DFT results

trigonal BaScV2O8 (space group P-3m1)
functional: r²SCAN
real part of the dielectric function at 633 nm: 3.4
imaginary part of the dielectric function at 633 nm: 0.14